Computed values

## Pd6Sc2B (Fm-3m)
r2SCAN meta-GGA results
E_hull: 0.0 meV per atom
energy of cohesion: 5.12 eV/atom
D(EF): 1.01 per eV per atom
unrenormalized Sommerfeld coefficient γ0: 21.51 mJ/(mol K²)
ρ: 9.11 g/cm³

## Cu5Si2S7 (C2)
r2SCAN meta-GGA results
E_hull: 0.0 meV per atom
energy of cohesion: 4.09 eV/atom
D(EF): 0.52 per eV per atom
unrenormalized Sommerfeld coefficient γ0: 17.4 mJ/(mol K²)
ρ: 4.07 g/cm³
lab value: Cu5Si2S7 (monoclinic): density = 4.1 g/cm³

## Rh6La3Ge5 (Pmmn)
r2SCAN meta-GGA results
E_hull: 35 meV per atom
energy of cohesion: 5.48 eV/atom
D(EF): 0.40 per eV per atom
unrenormalized Sommerfeld coefficient γ0: 13.3 mJ/(mol K²)
ρ: 8.70 g/cm³

## ThEuTe6 (Amm2)
r²SCAN+rVV10 results
E_hull: 0.0 meV per atom
energy of cohesion: 4.06 eV/atom
D(EF): 0.56 per eV per atom
unrenormalized Sommerfeld coefficient γ0: 10.56 mJ/(mol K²)
ρ: 7.57 g/cm³
ΔHf (incl. SOC): -1.086 eV/atom

## Sn2Sc (Cmcm)
r2SCAN meta-GGA results
E_hull: 0.0 meV per atom
energy of cohesion: 3.99 eV/atom
D(EF): 0.42 per eV per atom
unrenormalized Sommerfeld coefficient γ0: 2.94 mJ/(mol K²)
ρ: 6.62 g/cm³
ΔHf (incl. SOC): -0.472 eV/atom

## MnCu15Au4 (P4/mmm)
r2SCAN meta-GGA results
E_hull: 25 meV per atom
energy of cohesion: 3.80 eV/atom
D(EF): 0.30 per eV per atom
unrenormalized Sommerfeld coefficient γ0: 14.4 mJ/(mol K²)
ρ: 11.58 g/cm³
ΔHf (incl. SOC): -0.047 eV/atom

## Rh2VMg (P4/mmm)
r2SCAN meta-GGA results
E_hull: 12 meV per atom
energy of cohesion: 4.83 eV/atom
D(EF): 0.58 per eV per atom
unrenormalized Sommerfeld coefficient γ0: 5.44 mJ/(mol K²)
ρ: 8.24 g/cm³

## PdLa7Br12 (R-3)
r²SCAN+rVV10 results
E_hull: 60 meV per atom
energy of cohesion: 4.49 eV/atom
D(EF): 0.40 per eV per atom
unrenormalized Sommerfeld coefficient γ0: 18.6 mJ/(mol K²)
ρ: 4.88 g/cm³